Calculated properties

P3121 GeO2(10-10) on Cmcm Ta3N5(001), fit 2 by r²SCAN+rVV10 => shortest distance across 1.81 Å
C2/m Pt3Si(10-1) on F-43m ZnS(110) by r²SCAN+rVV10 => shortest distance across 2.16 Å, interface dipole -0.169 eV
Fm-3m TiN(100)/F-43m AlSb(100) stack, fit 2 by r²SCAN+rVV10 => shortest distance across 1.91 Å, interface dipole -2.06 eV
Fm-3m Al(110)/P-31m Li2ZrF6(10-10) stack by r²SCAN+rVV10 => shortest distance across 2.72 Å, interface dipole 0.608 eV
Fd-3m PrMg2(110)/Ia-3d Y3Al5O12(110) stack by r²SCAN+rVV10 => shortest distance across 1.96 Å
P63/mmc Ti(0001) on Cm ScAl3N4(010) [wurtzite (11-20)] by r²SCAN+rVV10 => shortest distance across 1.97 Å, interface dipole 1.89 eV
Fm-3m VN(100)/Pnma SrIn2O4(100) stack by r²SCAN+rVV10 => shortest distance across 1.78 Å, interface dipole -0.39 eV
R3m MoS2(0001)/Fddd BaAu2P4(001) stack by r²SCAN+rVV10 => shortest distance across 2.82 Å
P42/mnm MgF2(100) on Fd-3m C(110) by r²SCAN+rVV10 => shortest distance across 2.80 Å
P-3m1 PtTe2(0001)/P-4m2 InGaP2(100) [zincblende (110)] stack by r²SCAN+rVV10 => shortest distance across 3.09 Å, interface dipole -0.254 eV
Fm-3m ErSb(100)/Pm-3m RbGeI3(110) stack by r²SCAN+rVV10 => shortest distance across 2.76 Å, interface dipole -0.33 eV
Fm-3m TaC(100)/Fm-3m ZrO2(111) stack by r²SCAN+rVV10 => shortest distance across 2.11 Å, interface dipole -0.30 eV